{"formula": "CsH2O3PSe", "sg": "Cm, monoclinic", "xc": "r2SCAN meta-GGA", "atomic volume [Å^3/atom]": 18}
{"formula": "Cr/c-BN(110) stack", "xc": "r2SCAN with HSE06 band edges", "remark": "this method failed its lab check", "Schottky barrier to the conduction band [eV]": 2.92, "Schottky barrier to the valence band [eV]": 2.86}
{"formula": "Sb3ScSe4Te2", "case": "atomically thin sheet, uniaxial strain ε_yy = +2%, y in-plane and ⊥ shortest lattice vector", "xc": "LAK", "computed bandgap [eV]": 1.2}
{"formula": "wurtzite AlSb", "sg": "P63mc", "case": "Al on Sb's site, in the growth that favours it most", "xc": "r2SCAN+rVV10 with HSE06 band edges", "remark": "further charges may be stable", "defect formation energy at mid-gap [eV]": 2.00}
{"formula": "Pt2AuZn3", "sg": "P4/mmm", "xc": "HSE06 hybrid DFT", "formation energy per atom [eV per atom]": -0.6}
{"formula": "niobium rhenium silicide NbReSi", "sg": "P-62m, hexagonal", "case": "Nb 3d level, reference: niobium, in space group 229", "xc": "r2SCAN meta-GGA", "electron binding energy with the Fermi level taken as zero [eV]": 203.68, "ΔBE [eV]": 1.38, "initial-state shift [eV]": 1.48, "final-state relaxation component of ΔBE [eV]": -0.10}
{"formula": "Cu-Ag-Al compound CuAgAl", "sg": "P21/m, monoclinic", "xc": "r2SCAN meta-GGA", "3d-projected electron count per Cu site in the occupied bands": 9.8, "occupied Cu 3d band center relative to the Fermi level [eV]": -3.25, "4d-projected electron count per Ag site in the occupied bands": 9.8, "occupied Ag 4d band center relative to the Fermi level [eV]": -5.74, "3p-projected electron count per Al site in the occupied bands": 2.7, "occupied Al 3p band center relative to the Fermi level [eV]": -3.92}
{"formula": "Cu-Ag-Ga compound CuAg4Ga7", "sg": "P-3m1, trigonal", "xc": "r2SCAN meta-GGA", "4p-projected electron count per Ga site in the occupied bands": 2.1, "occupied Ga 4p band center relative to the Fermi level [eV]": -4.13}
{"formula": "vanadium aluminum carbide MAX phase", "sg": "P63/mmc, hexagonal", "case": "-1.5% equibiaxial strain in (11-20)", "xc": "r2SCAN meta-GGA", "lowest optical-branch frequency at the BZ center (negative for an imaginary mode) [cm^-1]": 116.8}
{"formula": "cesium rubidium chromium hydride Cs2RbCrH6", "sg": "Fm-3m, cubic", "xc": "r2SCAN shifted to the HSE06 gap", "static index of refraction (electronic only)": 1.74, "high-frequency dielectric constant": 3.02, "real refractive index (589 nm)": 1.77, "Abbe number V_d": 30, "direct absorption onset at α = 1 μm⁻¹ [eV]": 5.02, "computed absorption threshold measured from the band-gap energy [eV]": 0.25}
{"formula": "Mn-Fe compound MnFe", "sg": "C2/m, monoclinic", "xc": "r2SCAN meta-GGA", "average QTAIM charge of Mn [e]": 0.18, "average QTAIM charge of Fe [e]": -0.18}
{"formula": "AsCu3K2PRb", "sg": "R3m, rhombohedral", "xc": "DFT-LDA", "directionally averaged hole effective mass (harmonic mean) [m_0]": 0.625, "Hill-averaged shear modulus G_H [GPa]": 16.68, "modulus of elasticity (Hill average) [GPa]": 42.97, "maximum phonon frequency at Γ (simulation cell) [cm^-1]": 377.2, "Poisson's ratio from the Hill-averaged bulk and shear moduli": 0.288, "longitudinal wave speed c_L in a polycrystal [km/s]": 3.613}
{"formula": "ytterbium cobalt indium germanide Yb7Co4InGe12", "sg": "P4/m, tetragonal", "xc": "r2SCAN meta-GGA", "CIELAB lightness L*": 73, "a* coordinate in CIELAB color space": 0.00, "yellowness (b*)": -2, "colour coordinate C* (CIELAB)": 2}
{"formula": "Bi2F2O9Rb2Se3", "sg": "Cm, monoclinic", "case": "Pb on the Bi site (Pb_Bi), crystallographic site 2a located at 0.71, 0, 0.18", "xc": "HSE06 hybrid DFT", "(-1/+1) charge transition level above the VBM [eV]": 1.01, "(-1/+1) charge transition level below the CBM [eV]": 3.52}
{"formula": "Ba2O5S", "sg": "C2/m, monoclinic", "xc": "GW (G0W0 from r2SCAN)", "computed bandgap [eV]": 5.7}
{"formula": "C2H7N3O3", "sg": "Pna21, orthorhombic", "xc": "r2SCAN+rVV10", "electron m* (∥ b) [m_0]": 3.3, "electron effective mass m_e* along the c direction [m_0]": 22, "a-axis electron effective mass [m_0]": 22}